Simulation summary

compound, space group, functional, result
AgAu2In, Cmc21, WC, volume of the unit cell 293.0 Å³; number of formula units Z 4; volume per atom 18.31 Å³
NaCu6Ta8O24, Pm-3, r2SCAN meta-GGA, volume of the conventional unit cell 436.4 Å³; number of formula units Z 1